{"compound": "Fe5Co", "space_group": "P-3m1", "method": "vdW-DF2", "total magnetic moment per formula unit [μB]": 12.80}
{"compound": "rubidium calcium rhodium oxide Rb3Ca2RhO6", "space_group": "C2/m, No. 12", "method": "r2SCAN", "magnetic moment [μB per formula unit]": 2.00}
{"compound": "NiO2H", "space_group": "Cm, No. 8", "method": "r2SCANh", "net magnetic moment [μB per formula unit]": 1.0}
{"compound": "CrIr2Sn intermetallic", "space_group": "Fm-3m, No. 225", "method": "PBEsol", "remark": "another spin order may be lower", "magnetic moment [μB/formula unit]": 3.99}
{"compound": "V4Si2O11", "space_group": "P1, No. 1", "method": "r2SCAN+U", "total moment μ_tot [μB per formula unit]": 4.00}
{"compound": "barium titanium hafnium oxide BaTi2HfO6", "space_group": "R32, No. 155", "method": "PBE", "remark": "another spin order may be lower", "magnetic moment [μB per formula unit]": 1.55}
{"compound": "Ba2CuTi2F14", "space_group": "C2/c", "method": "r2SCAN+U", "magnetic moment per formula unit [μB]": 1.00}
{"compound": "hafnium tin oxide HfSn2O4", "space_group": "P4_2/mbc, No. 135", "method": "r2SCAN+rVV10", "net magnetic moment [μB per formula unit]": 0.00}
{"compound": "cesium thallium lead bromide Cs6TlPb5Br18", "space_group": "P-1, No. 2", "method": "r2SCAN+rVV10", "magnetic moment [μB/formula unit]": 0.00}
{"compound": "MgTa4N3", "space_group": "P-3", "method": "r2SCAN", "total magnetic moment per formula unit [μ_B]": 0.00}
{"compound": "chromium vanadium fluoride CrVF5", "space_group": "C2/c, No. 15", "method": "r2SCAN+U+rVV10", "total magnetic moment [μB per formula unit]": 0.00}
{"compound": "Co2PtNi4", "space_group": "Imm2", "method": "PBEsol", "remark": "another spin order may be lower", "total magnetic moment per formula unit [μ_B]": 6.35}
{"compound": "Ni2Pd2Pt", "space_group": "R-3m", "method": "r2SCAN", "magnetic moment per formula unit [μB]": 0.00}
{"compound": "barium copper oxide BaCu2O3", "space_group": "I4_1/amd, No. 141", "method": "r2SCAN+U", "net moment per formula unit [μB]": 0.00}
{"compound": "yttrium cobalt silicide Y4CoSi2", "space_group": "P-3, No. 147", "method": "r2SCAN", "remark": "the magnetic order is undecided", "total magnetic moment [μB per formula unit]": 0.00}
{"compound": "La8FeGa2 intermetallic", "space_group": "C2/m, No. 12", "method": "r2SCAN", "magnetic moment [μB/formula unit]": 0.00}